Calculated properties

LaYRhGa (Amm2) by r²SCAN -> energy above hull (E_hull) 51 meV per atom, E_coh 4.82 eV atom⁻¹, DOS at EF 0.77 per eV per atom, γ_bare 7.20 mJ/(mol K²), density ρ 6.85 g/cc
tetragonal Sc₃TaIr₄ (I4/mmm) by r²SCAN -> energy above hull (E_hull) 73 meV per atom, E_coh 7.00 eV atom⁻¹, DOS at EF 0.59 per eV per atom, γ_bare 11.12 mJ/(mol K²), density ρ 13.6 g/cc, formation energy with SOC -0.919 eV atom⁻¹
Na2NiInO4 (P2/m) by r²SCAN+U -> energy above hull (E_hull) 65 meV per atom, DOS at EF 0.12 per eV per atom, γ_bare 2.32 mJ/(mol K²), density ρ 5.27 g/cc
Tl2PaTe3O12 (R-3m) by r²SCAN -> energy above hull (E_hull) 24 meV per atom, E_coh 4.40 eV atom⁻¹, DOS at EF 0.09 per eV per atom, γ_bare 3.8 mJ/(mol K²), density ρ 6.77 g/cc, formation energy with SOC -1.516 eV atom⁻¹